First-principles data

formula	symmetry	system	theory	remark	result
wurtz-stannite AgCd2GaSe4	Pmn21	-	r²SCAN + spin-orbit coupling	The undoped crystal's own electrons and holes change the coefficient by 10 μV/K or more up to 10¹⁸ per cm³ at 900 K, and the second set's often at heavier doping and lower temperature too. Those values hang on the gap, and on giving electrons and holes the same relaxation time. r2SCAN usually makes a gap too narrow. HSE06 gives these bands a gap of 1.46 eV	undoped Seebeck coefficient (a, 600 K) -708 μV/K; undoped Seebeck coefficient (a, 900 K) -482 μV/K; undoped Seebeck coefficient (b, 600 K) -568 μV/K; undoped Seebeck coefficient (b, 900 K) -415 μV/K; undoped Seebeck coefficient (c, 600 K) -712 μV/K; undoped Seebeck coefficient (c, 900 K) -477 μV/K
La3BeAlS7	P63	Pr on La's site, in the growth that favours it most	r²SCAN with HSE06 band edges	-	formation energy with Fermi level at valence band top (charge +2) 0.27 eV; formation energy with Fermi level at valence band top (charge +1) 0.05 eV; formation energy with Fermi level at valence band top (charge 0) 0.06 eV